DFT results

Within r2SCAN, Ga₂IrY in Cmcm, orthorhombic is found to have a states at Fermi level with spin-orbit coupling of 0.57 per eV per atom.
Hf₂NiZn in P4/mmm, tetragonal was studied in r2SCAN, where its states at Fermi level with spin-orbit coupling equals 0.72 per eV per atom and its cohesive energy with spin-orbit coupling equals 4.81 eV/atom.
Within r2SCAN, Ca5Au6Zn in Immm is found to have a states at Fermi level with spin-orbit coupling of 0.51 per eV per atom.
Within r2SCAN, ordered ScSb₀.₅P₀.₅ in R3̄m, rhombohedral is found to have a states at Fermi level with spin-orbit coupling of 0.18 per eV per atom.
CuHf₆In₂ in P6̄2m, hexagonal was studied in r2SCAN, where its states at Fermi level with spin-orbit coupling equals 0.72 per eV per atom.
UPd2P2 in P-3m1 was studied in r2SCAN, where its states at Fermi level with spin-orbit coupling equals 0.67 per eV per atom.
Au₁₂La in I4/mmm, tetragonal was studied in r2SCAN, where its states at Fermi level with spin-orbit coupling equals 0.31 per eV per atom.
SbSeY₂ in Pmmn, orthorhombic was studied in r²SCAN+rVV10, where its states at Fermi level with spin-orbit coupling equals 0.33 per eV per atom.
Hf₂Nb₂Ru in I4/mmm, tetragonal was studied in r2SCAN, where its states at Fermi level with spin-orbit coupling equals 0.97 per eV per atom and its cohesive energy with spin-orbit coupling equals 6.49 eV/atom.
InIr₄MgSc₂ in P4/mmm, tetragonal was studied in r2SCAN, where its states at Fermi level with spin-orbit coupling equals 0.29 per eV per atom.
Within r2SCAN, Ir₂RuW in Ama2, orthorhombic is found to have a states at Fermi level with spin-orbit coupling of 0.40 per eV per atom and a cohesive energy with spin-orbit coupling of 6.96 eV/atom.
Within r2SCAN, Tl8Bi in I4/mmm is found to have a states at Fermi level with spin-orbit coupling of 0.43 per eV per atom.
NaPbPd in Fmmm, orthorhombic was studied in r2SCAN, where its states at Fermi level with spin-orbit coupling equals 0.38 per eV per atom.
CoSn₂Tb in P1̄, triclinic was studied in r2SCAN (remark: 4f levels left out), where its states at Fermi level with spin-orbit coupling equals 0.29 per eV per atom.
Ca₂Ge₃Pt₅ in Ibam, orthorhombic was studied in r2SCAN, where its states at Fermi level with spin-orbit coupling equals 0.51 per eV per atom.
AgAu₆Zn₆ in P6/mmm, hexagonal was studied in r2SCAN, where its states at Fermi level with spin-orbit coupling equals 0.27 per eV per atom.
Within r2SCAN, Sr2RhIr3Si4 in P-4m2 is found to have a states at Fermi level with spin-orbit coupling of 0.45 per eV per atom.
Within r2SCAN, Cu4Au3 in Immm is found to have a states at Fermi level with spin-orbit coupling of 0.27 per eV per atom.
Al₆Ga₂Pt in Immm, orthorhombic was studied in r2SCAN, where its states at Fermi level with spin-orbit coupling equals 0.23 per eV per atom.
Within r²SCAN+rVV10, CuSbSn in P3m1, trigonal is found to have a states at Fermi level with spin-orbit coupling of 0.39 per eV per atom.
Within r2SCAN, LaPd4Pt2 in I4/mmm is found to have a states at Fermi level with spin-orbit coupling of 0.68 per eV per atom.
Within r2SCAN, Au4In in C2/m is found to have a states at Fermi level with spin-orbit coupling of 0.29 per eV per atom.
Within r2SCAN, FeCoNiIr in Pmmm is found to have a states at Fermi level with spin-orbit coupling of 0.80 per eV per atom and a cohesive energy with spin-orbit coupling of 5.13 eV/atom.
Within r2SCAN, Ca7Au3 in P63mc is found to have a states at Fermi level with spin-orbit coupling of 0.67 per eV per atom.